Simulation summary

1. Hf9Ta7N24 (R-3): r2SCAN calculated density 10.91 g cm⁻³, E_coh 7.28 eV atom⁻¹, electronic DOS g(EF) 0.26 per eV per atom
2. Sr–Si–Al–O glass (15.4 at.% Sr, 13 at.% Si, 12.1 at.% Al and 59.5 at.% O): r²SCAN+rVV10 (remark: a learned potential made the glass) mass density (ρ) 3.498 g cm⁻³, Young modulus 71.637 GPa, mean coordination of the cations 5.136, average nearest-neighbor bond length 2.148 Å, formation energy per atom -3.227 eV atom⁻¹